{"compound": "cubic NiRuZnSn", "space_group": "#216", "method": "r²SCAN", "E above hull [meV atom⁻¹]": 87, "cohesive energy [eV per atom]": 4.02, "D(E_F) [per eV per atom]": 0.46, "unenhanced Sommerfeld coefficient γ [mJ/(mol K²)]": 4.32, "density [g/cm³]": 10.02, "spin-orbit-corrected formation energy per atom [eV per atom]": -0.101}
{"compound": "Nb5Pd2", "space_group": "I4/mmm", "method": "PBEsol+DMFT", "Sommerfeld coefficient γ [mJ/(mol K²)]": 17.115}
{"compound": "triclinic MgV₂O₂F₆", "space_group": "#1", "method": "r²SCAN+U", "C_v(50 K) [J/(mol K)]": 34, "C_v(100 K) [J/(mol K)]": 91, "C_v(200 K) [J/(mol K)]": 173, "C_v(298 K) [J/(mol K)]": 214, "C_v(600 K) [J/(mol K)]": 255, "C_v(1000 K) [J/(mol K)]": 267}
{"compound": "monoclinic Ca₂Co₂N₃", "space_group": "#12", "method": "PBEsol+DMFT", "Sommerfeld coefficient γ [mJ/(mol K²)]": 21.091}